MoNbSe3Te (space group No. 156)
functional: r²SCAN+rVV10+SOC
remark: doubtful: a missing or small moment may come from starting with too little spin, or none
density of states within about 0.2 eV of the Fermi level: 0.532 states/eV per atom
largest spin moment on one atom: 0.059 μB
largest orbital moment on one atom, in size: 0.001 μB

Sc4SnAsTe2 (space group P2/m)
functional: PBEsol
density of states within about 0.2 eV of the Fermi level: 0.381 states/eV per atom

UGe3 (space group No. 221)
functional: rVV10
density of states within about 0.2 eV of the Fermi level: 1.077 states/eV per atom
mean Fermi velocity: 2.889 10⁵ m/s
shear modulus (Hill average): 57.47 GPa
Young's modulus (Hill average): 144.3 GPa
elastic constant C11: 154.6 GPa
elastic constant C12: 70.35 GPa

NiLuSi2 (space group No. 63)
functional: LDA
density of states within about 0.2 eV of the Fermi level: 0.537 states/eV per atom

AgPtRhNb (space group No. 119)
functional: LDA
density of states within about 0.2 eV of the Fermi level: 0.418 states/eV per atom
mean Fermi velocity: 5.655 10⁵ m/s

Ti3Se2 (space group No. 139), on the lattice of Hf3Se2
functional: rVV10
density of states within about 0.2 eV of the Fermi level: 0.702 states/eV per atom

MoNb5 (space group No. 65)
functional: HSE06
density of states within about 0.2 eV of the Fermi level: 0.853 states/eV per atom

B2 nickel monoaluminide (space group No. 221), -2% uniaxial strain along [110]
functional: revTPSS
density of states within about 0.2 eV of the Fermi level: 0.411 states/eV per atom
mean Fermi velocity: 7.010 10⁵ m/s
energy relative to the unstrained cell: 4.046 meV/atom
uniaxial stress, positive in tension: -5.191 GPa

Nb3Ti2N5 (space group No. 187)
functional: PBEsol
density of states within about 0.2 eV of the Fermi level: 0.459 states/eV per atom
spin polarisation near the Fermi level: -3.62 %
shear modulus (Hill average): 190.9 GPa
Young's modulus (Hill average): 474.3 GPa
elastic constant C11: 557.5 GPa
elastic constant C12: 199.8 GPa

In5Ti4Sc (space group No. 123)
functional: MS0
density of states within about 0.2 eV of the Fermi level: 0.629 states/eV per atom
spin polarisation near the Fermi level: 7.00 %
largest spin moment on one atom: 0.474 μB

NbBaP2 (space group No. 166)
functional: WC
density of states within about 0.2 eV of the Fermi level: 0.656 states/eV per atom
mean Fermi velocity: 3.481 10⁵ m/s

CrAu5 (space group Cmmm), -1.2% uniaxial strain along [010]
functional: PBEsol
density of states within about 0.2 eV of the Fermi level: 0.433 states/eV per atom
spin polarisation near the Fermi level: 4.38 %
largest spin moment on one atom: 3.367 μB
energy relative to the unstrained cell: 0.316 meV/atom
uniaxial stress, positive in tension: -0.562 GPa

GaAgPdCa (space group No. 160)
functional: WC
density of states within about 0.2 eV of the Fermi level: 0.487 states/eV per atom
mean Fermi velocity: 7.134 10⁵ m/s

NiMoO3 (space group R-3)
functional: LDA+U
remark: doubtful
density of states within about 0.2 eV of the Fermi level: 0.351 states/eV per atom
spin polarisation near the Fermi level: 50.94 %
largest spin moment on one atom: 1.579 μB

Al2Ni (space group No. 12), +1.5% biaxial strain in the (100) plane, other dimensions held
functional: r2SCAN
density of states within about 0.2 eV of the Fermi level: 0.377 states/eV per atom
energy relative to the unstrained cell: 5.326 meV/atom
mean in-plane stress, positive in tension: 4.278 GPa

Mo3ReV4 (space group No. 69)
functional: r²SCAN+rVV10
density of states within about 0.2 eV of the Fermi level: 0.636 states/eV per atom

NbSr2O4 (space group No. 139)
functional: rev-vdW-DF2
density of states within about 0.2 eV of the Fermi level: 0.436 states/eV per atom

Ag7Pb3 (space group C2/m)
functional: HSE06
density of states within about 0.2 eV of the Fermi level: 0.294 states/eV per atom

Cu2Hf2GeSiAs2 (space group No. 115)
functional: LDA (VWN)
density of states within about 0.2 eV of the Fermi level: 0.174 states/eV per atom

Al4Ru5Nb (space group No. 123)
functional: HSE06
density of states within about 0.2 eV of the Fermi level: 0.405 states/eV per atom
shear modulus (Hill average): 126.3 GPa
Young's modulus (Hill average): 320.6 GPa
elastic constant C11: 418.2 GPa
elastic constant C12: 145.3 GPa
elastic constant C13: 135.6 GPa

zinc nitride (space group No. 167)
functional: LDA
density of states within about 0.2 eV of the Fermi level: 0.045 states/eV per atom

AuZr3 (space group No. 123)
functional: PBEsol
density of states within about 0.2 eV of the Fermi level: 0.721 states/eV per atom
mean Fermi velocity: 2.970 10⁵ m/s
Drude plasma energy (mean over directions): 3.418 eV
Drude plasma energy (in the basal plane): 3.647 eV
Drude plasma energy (along c): 2.907 eV
resistivity times mean free path, ρλ (mean over directions): 18.19 10⁻¹⁶ Ω m²

Ni5V (space group No. 12), +1.5% uniaxial strain along [001], other dimensions held
functional: OFR2
density of states within about 0.2 eV of the Fermi level: 1.052 states/eV per atom

Al4Ga2Ba, film with its surfaces parallel to the (110) planes, about 9 Å thick (on the ordered crystal's own axes), with Si for the outermost Ga
functional: optB88-vdW
remark: doubtful
density of states within about 0.2 eV of the Fermi level: 0.263 states/eV per atom